Sr4C13P2 in P-3 by r2SCAN+rVV10 => second-highest principal plasma energy divided by the highest 1
BaCu2As2 in I4/mmm by r²SCAN => second-highest principal plasma energy divided by the highest 1, a* − b* -3
KTa2O5 in I41/amd by r²SCAN => second-highest principal plasma energy divided by the highest 1, average interband ε2 from 800 to 2500 nm 6.5, average 700–1350 nm optical absorption per particle volume for a small spherical nanoparticle in water 27.6 μm² per μm³, average 400–700 nm optical absorption per particle volume for a small spherical nanoparticle in water 13.4 μm² per μm³